Calculated properties

Calculations on the point defect Zr_Sr in cubic SrTiO3 (Pm-3m, #221) with DD-RSH-CAM (remark: further charges may be stable; The perfect crystal gains by a distortion that a defect or a carrier set off in another calculation, so it is probably unstable at 0 K, and these numbers are for the undistorted form) yield a (2+/+) defect level above the top of the valence band of 3.73 eV.

Calculations on a nearest-neighbor Mg_Ga–Al_Ga pair in hexagonal GaN with HSE06 yield an acceptor ionization energy (0/−) of 0.13 eV and a (0/−) defect level below the bottom of the conduction band of 3.07 eV.

With r2SCAN+rVV10 with HSE06 band edges, we obtain for the point defect H_i in InSiTe3 (C2/m, #12) (remark: further charges may be stable) a (+/−) defect level above the top of the valence band of 0.98 eV and a (+/−) defect level below the bottom of the conduction band of 0.11 eV.

Calculations on Al on Mg's site in MgCdTe2 (Pmc21) with r2SCAN+rVV10 with HSE06 band edges (remark: further charges may be stable) yield a (+/−) defect level above the top of the valence band of 2.33 eV and a (+/−) defect level below the bottom of the conduction band of 0.09 eV.

With HSE06, we obtain for the point defect Sr_i in SrTeO4 (Pbcn, #60) (remark: further charges may be stable) a (2+/0) defect level above the top of the valence band of 3.18 eV and a (2+/0) defect level below the bottom of the conduction band of 1.14 eV.

Calculations on the point defect H_i in 1T-HfSe2 with r2SCAN+rVV10 with HSE06 band edges yield a (+/−) defect level above the top of the valence band of 0.76 eV and a (+/−) defect level below the bottom of the conduction band of 0.39 eV.

Calculations on the point defect Sn_Sb in Ti2Pd2AlSb (I-42d, #122) with HSE06 yield an acceptor ionization energy (0/−) of 0.09 eV and a (0/−) defect level below the bottom of the conduction band of 0.78 eV.

Calculations on Mo on V's site in Ba3V2O8 (R-3m) with HSE06 yield a (+/0) defect level above the top of the valence band of 4.36 eV and a donor ionization energy (+/0) of 1.02 eV.